Within r2SCAN, MgCrRh2 [#123] is found to have a conventional cell volume (4 atoms) of 56.56 Å³ and a volume per atom of 14.14 Å³.

Ga4GeSb2Te [#121] was studied in MACE-MPA-0 (machine-learned potential), where its conventional cell volume (16 atoms) equals 457.7 Å³.

Within PBE+D3(BJ), MoReS2Se2 [#156] is found to have a conventional cell volume of 108.6 Å³ and a number of formula units Z of 1.

TiNb11 [Immm] was studied in PBEsol, where its conventional cell volume equals 417.5 Å³ and its number of atoms in the cell equals 24.

Ca2AgGaSe4 [#121] was studied in r2SCAN, where its conventional cell volume (Z = 2) equals 479.7 Å³.

HgZnSeTe [R3m] was studied in PET-OMat-S (machine-learned potential), where its conventional cell volume (hexagonal axes) equals 361.7 Å³, its number of formula units Z equals 3 and its volume per atom equals 30.14 Å³.

ZrNb2AlC2 [#194] was studied in PBEsol, where its conventional cell volume equals 165.9 Å³, its number of atoms in the cell equals 12 and its volume per atom equals 13.83 Å³.

AgRhS2 [R3m] was studied in r2SCAN+rVV10, where its conventional cell volume (hexagonal axes, Z = 3) equals 214.8 Å³.

Within r2SCAN+D3, Sb(AsF6)F2 [#1] is found to have a conventional cell volume (10 atoms) of 140.2 Å³.

Ba2ScNbO6 [Amm2] was studied in PET-OMat-S (machine-learned potential), where its conventional cell volume (20 atoms) equals 294.3 Å³.

Fe3Co2PtNi2 [#69] was studied in r2SCAN (remark: doubtful: it relaxed to a cell whose proportions differ from the given one's by over 8%), where its conventional cell volume (Z = 4) equals 380.9 Å³ and its volume per atom equals 11.90 Å³.

Within r2SCAN+U, ScTi2O5 [#9] is found to have a conventional cell volume of 360.6 Å³ and a number of atoms in the cell of 32.

Within MACE-MPA-0 (machine-learned potential), ZrSiO4 (zirconium silicate) [#26] is found to have a conventional cell volume (12 atoms) of 215.2 Å³.

Within MS2, IrAlS [#31] is found to have a conventional cell volume (Z = 2) of 96.07 Å³ and a volume per atom of 16.01 Å³.

Within r2SCAN, LiCaVO4 [#82] is found to have a conventional cell volume of 171.5 Å³ and a number of atoms in the cell of 14.

Ga6AsBi5 [#146] was studied in r2SCAN, where its conventional cell volume (hexagonal axes, 36 atoms) equals 1089 Å³.

RbMgHBr2 [Pmmm] was studied in MACE-MPA-0 (machine-learned potential), where its conventional cell volume equals 125.8 Å³ and its number of formula units Z equals 1.

In3Al2Sb5 [#44] was studied in MACE-MPA-0 (machine-learned potential), where its conventional cell volume equals 668.1 Å³ and its number of formula units Z equals 2.

CdSb2 [#33] was studied in PBE, where its conventional cell volume (Z = 4) equals 445.9 Å³.

Ag8In [#139] was studied in PBEsol, where its conventional cell volume equals 308.1 Å³ and its number of formula units Z equals 2.

Within PET-OMat-S (machine-learned potential), UFeAs2 [#129] is found to have a conventional cell volume of 139.9 Å³, a number of formula units Z of 2 and a volume per atom of 17.48 Å³.

NaMn(SCN)3·3H2O [P-3] was studied in r2SCAN+rVV10, where its conventional cell volume equals 528.0 Å³, its number of atoms in the cell equals 40 and its volume per atom equals 13.20 Å³.

Within r2SCAN, TlLuO2 [#166] is found to have a conventional cell volume (hexagonal axes, Z = 3) of 193.4 Å³.

Be4ZnS5 [#119] was studied in HSE06, where its conventional cell volume (20 atoms) equals 306.1 Å³.

AlGaHfMoO8 [#8] was studied in PET-MAD-S 1.6 (machine-learned potential), where its conventional cell volume equals 294.6 Å³ and its number of atoms in the cell equals 24.

AlO(HNO3)13(XeF2)16(NO3)2(OH)·H2O [#8] was studied in r2SCAN+D4, where its conventional cell volume (256 atoms) equals 3789 Å³.

Mg2Pb3S4Se [#44] was studied in PBEsol, where its conventional cell volume equals 462.7 Å³, its number of formula units Z equals 2 and its volume per atom equals 23.14 Å³.

Within LDA, Hf2ZrSiO8 [#38] is found to have a conventional cell volume of 246.3 Å³ and a number of formula units Z of 2.

Within r2SCAN, Sr3Ca3As4P2 [P-62m] is found to have a conventional cell volume (Z = 1) of 334.5 Å³.

Within r2SCAN+rVV10, LuSnSbTe4 [#160] is found to have a conventional cell volume (hexagonal axes, 21 atoms) of 678.4 Å³ and a volume per atom of 32.30 Å³.

Within r2SCAN, GaAl2Sb2As [#44] is found to have a conventional cell volume (12 atoms) of 324.5 Å³ and a volume per atom of 27.04 Å³.

Within PBE+U, NaV3Fe2O8 [#160] is found to have a conventional cell volume (hexagonal axes, 42 atoms) of 485.1 Å³.